Simulation summary

Task: estimate the PET-OMAD-S (machine-learned potential) result for Mo (at 5 GPa).
Answer: mean linear thermal expansion coefficient at 300 K 5.137 10⁻⁶/K, mean Grüneisen parameter at 300 K 1.680, heat capacity at constant pressure at 300 K 23.32 J/(mol K) and entropy at 298.15 K 28.27 J/(mol K)
As measured, Mo (Im-3m) at ambient pressure has a standard entropy of 27.5 J/(mol K) (298 K). As measured, Mo (bcc, Im-3m) at ambient pressure has a linear thermal expansion coefficient of 5.3 10⁻⁶/K (293 to 1273 K), a Grüneisen parameter of 1.6 (293 K) and a heat capacity of 23.7 J/(mol K).

Q: What does PBEsol give for intermetallic MoW$_3$ (space group Fm$\bar{3}$m, #225)?
A: The mean linear thermal expansion coefficient at 300 K is 4.578 10⁻⁶/K, the mean Grüneisen parameter at 300 K is 1.706, the heat capacity at constant pressure at 300 K is 96.16 J/(mol K) and the entropy at 298.15 K is 127.20 J/(mol K).